First-principles data

CaClHO (P6_3mc), O interstitial (O(i)) / r2SCAN with HSE06 band edges (remark: further charges may be stable) / emission FWHM at 300 K for hole capture in charge state -2 0.73 eV
CeHo3Rb3Se8 (R-3m) / r2SCAN+rVV10 shifted to the HSE06 gap / long-wavelength limit of the optical refractive index n_∞ 2.28 / electronic part of the relative permittivity (ε_el) 5.18 / index of refraction at 589 nm 2.52 / birefringence Δn at long wavelengths 0.202 / birefringence (λ = 589 nm) 0.380 / direct-transition absorption onset at α = 1 × 10⁴ cm⁻¹ 2.36 eV
Ta5Pd2 (I4/mmm) / r2SCAN / ρλ along the worst axis 27.8 ×10⁻¹⁶ Ω m²
GaN4PZn2 (I-4), N-site vacancy (V(N)) / r2SCAN with HSE06 band edges (remark: further charges may be stable) / number of unpaired electrons (q = +3) 0.00 / number of unpaired electrons (q = +1) 0.00 / number of unpaired electrons (q = 0) 1 / number of unpaired electrons (q = -1) 0.00
CaF4Mg (Cmc2_1) / r2SCAN / theoretical density 3.15 g/cm³ / ΔE vs. competing phases 63 meV atom⁻¹ / atomisation energy per atom 5.20 eV/atom
Ga2In8Sn (C2/m) / r2SCAN / distance between the nearest indium and gallium atoms 2.88 Å / distance between the nearest indium and tin atoms 3.23 Å
Al9Au4Y11 (Cmmm) / r2SCAN / ρλ along the worst axis 54.5 ×10⁻¹⁶ Ω m²
CoSSn (Pmn2_1) / r2SCAN / per-atom electron population of the occupied S(3p) states 4.5 / E_F-referenced center of mass of the occupied S 3p partial DOS -4.62 eV
AlCu2GaY (P4/nmm) / r2SCAN / plasma frequency 5.92 eV / v_F,rms 7.07 ×10⁵ m/s / ρλ 10.5 ×10⁻¹⁶ Ω m² / lowest free-carrier plasma energy 5.84 eV / maximum plasma frequency 5.96 eV / ρ_0λ along the best axis 9.83 ×10⁻¹⁶ Ω m²
U2CoPtPb (Pmc21) / PBEsol / ΔH_f -0.1 eV/atom
C7H6ClNO2 (P-1), at 6 GPa / DD-r2SCANH / calculated minimum direct band gap 5.515 eV
SrPuO4 (C2/m) / r2SCAN+U / width of the fully spin-polarized energy window below the VBM 0.73 eV / absolute difference between majority- and minority-spin CBM energies 0.94 eV
C10H6CrO5 (P-1) / r2SCAN+rVV10 / K/μ 2.84 / longitudinal sound velocity 3.19 km/s / shear sound velocity 1.56 km/s / mean sound speed 1.76 km/s / θ_D 238 K / κ_min 0.73 W/m·K
Ca2GeMg2Si (P4mm), 300 K / r2SCAN / third-order force as a percentage of the second-order force for classical thermal displacements 17 / 4ph percentage of the scattering rate of heat-carrying modes 7 / Wigner coherence term as a percentage of total κ_L 2
Ta2V3Ir (P63/mmc) / r2SCAN / NN V–V separation 2.41 Å / distance between the nearest vanadium and iridium atoms 2.57 Å / distance between the nearest tantalum and iridium atoms 2.92 Å
AsBr6HgRb2 (Fm-3m) / r2SCAN / ΔH_f -1.1 eV/atom
CsRuF5 (C2/c) / r2SCAN / electron m* (∥ c) 23 m_e
CsSbTe2 (R3m) / r2SCAN / electron effective mass 0.16 m_e
CaGa2O4 (Pna21) / r2SCAN / static k value 12; vs observed: CaGa2O4 (phase not stated): static permittivity 10.6 (ceramic, at microwave frequency, sintered at 1275 C)
AgRa2ReS6 (Fm-3m) / SCAN / near-Fermi-level density of states (DOS, window half-width ≈ 0.4 eV) 0.713 states/eV per atom
DyIrSi3 (I4mm) / r2SCAN / distance between the nearest iridium and silicon atoms 2.32 Å / distance between the nearest dysprosium and silicon atoms 3.05 Å
AlH4Na (I4_1/a) / r2SCAN / elastic modulus c16 -4.0 GPa
Y2Ga2AlN5 (R3m) / PBEsol / ΔH_f -0.9 eV/atom
AgNb2Pt9 (P4/mmm) / r2SCAN / elastic modulus c11 337 GPa / elastic modulus c12 200 GPa / elastic modulus c13 203 GPa / elastic modulus c33 324 GPa / elastic modulus c44 114 GPa / elastic modulus c66 113 GPa